Computed values

| formula | space group | functional | remark | result |
|---|---|---|---|---|
| Yb2Sn2O7 | Fd-3m | r2SCAN and HSE06 | - | high-frequency dielectric constant ε∞ 3.88; ionic contribution to the dielectric constant 12.0; index of refraction 1.97; optical birefringence 0.000; sub-bandgap reflectance 0.107; electronic contribution to the polarizability 16.1 Å³ per formula unit |
| lanthanum tin lead oxide (La4SnPb3O4) | I4mm, No. 107 | DFT (PBEsol) | - | enthalpy of formation -2.19 eV per atom |
| Hf5MnSn2 | I4/mcm | DFT (r2SCAN) | - | magnetic moment on the manganese atom 2.44 μB |
| copper germanide (Cu7Ge) | Fm-3m, No. 225 | DFT (r2SCAN) | - | hyperbolic window width ΔE 0.00 eV; C* (CIE L*C*h) 3; lightness in CIE L*a*b* colour space 86; CIE a* 2; colour coordinate b* 3; minimum plasma energy over polarizations 6.26 eV |
| BeHgZn2S4 | I-42m | PET-OMat-S (machine-learned potential) | - | frequency of the lowest Γ-point optical mode (negative values denote imaginary frequencies) 62.38 cm⁻¹ |
| LaCe2SnO | P4/mmm | PBEsol+U | - | D(E) averaged from about 0.2 eV below to about 0.2 eV above EF 2.184 states/eV per atom; near-EF spin polarization 35.94 %; largest single-site spin moment (m_max) 0.565 μB |
| Cm ScAl3N4(010) on P-6m2 WC(11-20) | - | r2SCAN+rVV10 | this method missed its lab check | out-of-plane optical permittivity ε∞,⊥ of the film 4.80 |
| intermetallic Sr5Ga3 | I4/mcm, No. 140 | DFT (r2SCAN) | - | magnetization M 0.07 Bohr magnetons per atom |